Computed values

With r2SCAN, we obtain for ScMnRh2 [Fm-3m] an energy above the convex hull of 14 meV/atom, an E_coh of 5.32 eV per atom, a DOS at EF of 0.56 per eV per atom, a γ_bare of 5.28 mJ/(mol K²) and a mass density of 8.34 g/cm³.
Calculations on MnPdPt2 [P4/mmm, #123] with r2SCAN yield an energy above the convex hull of 0.0 meV/atom, an E_coh of 5.14 eV per atom, a DOS at EF of 0.79 per eV per atom, a γ_bare of 7.48 mJ/(mol K²), a mass density of 15.38 g/cm³ and a spin-orbit-corrected formation energy per atom of -0.452 eV per atom.